Calculated properties

LaCo3Si7 (R-3c) by r²SCAN -> real relative permittivity (n² − k²) at 633 nm 17, imaginary part of the dielectric function at 633 nm 22